Calculated properties

SevenNet-l3i5 (machine-learned potential) run on tetragonal Y₂MnCu₄As₃ (P4̄m2) finished: minimum optical phonon frequency ω_min at the Γ point (imaginary modes negative) = 43.80 cm-1
PET-OMAD-S+D3(BJ) (machine-learned potential) run on rhombohedral KLi₂Bi (R3̄m) finished: minimum optical phonon frequency ω_min at the Γ point (imaginary modes negative) = 84.25 cm-1, lattice thermal conductivity (κxx + κyy + κzz)/3 at 300 K = 2.861 W/mK, lattice thermal conductivity perpendicular to the c axis at 300 K = 3.687 W/mK, phonon thermal conductivity along the c-axis at 300 K = 1.208 W/mK, directionally averaged lattice thermal conductivity at 300 K without isotope scattering = 2.888 W/mK
HSE run on rhombohedral Cs₂K₂ZnP₂ (R3̄m) finished: minimum optical phonon frequency ω_min at the Γ point (imaginary modes negative) = 38.67 cm-1
GGA-PBEsol run on trigonal BaSrCa₂O₂S₂ (P3m1), lattice fixed to that of BaSrCd₂O₂S₂ finished: minimum optical phonon frequency ω_min at the Γ point (imaginary modes negative) = 53.67 cm-1, direction-averaged optical dielectric constant = 4.181, orientationally averaged refractive index in the long-wavelength limit = 2.045, signed birefringence (nε − nω) = -0.007
HSE run on tetragonal La₂AsSe (P4/mmm) finished: minimum optical phonon frequency ω_min at the Γ point (imaginary modes negative) = 77.45 cm-1
SevenNet-l3i5 (machine-learned potential) run on trigonal Fe₂Co₃Sn (P3̄m1) finished: minimum optical phonon frequency ω_min at the Γ point (imaginary modes negative) = 95.99 cm-1
HISS run on monoclinic Ga₄AlAs₃N₂ (C2), under 4 GPa pressure finished: minimum optical phonon frequency ω_min at the Γ point (imaginary modes negative) = 117.5 cm-1
r2SCAN+D3(BJ) run on monoclinic Ga₄Se₃S (Cm) finished: minimum optical phonon frequency ω_min at the Γ point (imaginary modes negative) = 62.19 cm-1